First-principles data

formula, symmetry, functional, result
Ba-Pt-Ga compound Ba₂PtGa, "R3m, No. 160", r²SCAN, "volume of the conventional unit cell (hexagonal axes, Z = 3) 464.3 Å³"
Hf-Ti-Au-Zn compound Hf₃TiAuZn, "Cm, No. 8", GGA-PBEsol, unit-cell volume 222.5 Å³; number of atoms in the cell 12
Ag₄BrCl₃, "P-43m, No. 215", r²SCAN, unit cell volume 221.5 Å³; number of atoms in the cell 8
MnP-type platinum silicide, -, GGA-PBE, cell volume V 123.0 Å³; number of formula units Z 4; volume per atom 15.37 Å³
SrPt, Cmcm, GGA-PBE, volume of the unit cell 216.3 Å³; number of atoms in the cell 8
NaPO₃ (sodium metaphosphate), "P2₁/c, No. 14", r²SCAN, cell volume 268.0 Å³; number of formula units Z 4; volume per atom 13.40 Å³
BaGd2NiO5, Immm, r²SCAN, unit cell volume 252.9 Å³; number of atoms in the cell 18
Ag₂BaSe₄Si, "I-42m, No. 121", GGA-PBEsol, unit-cell volume (16 atoms) 406.1 Å³; volume per atom 25.38 Å³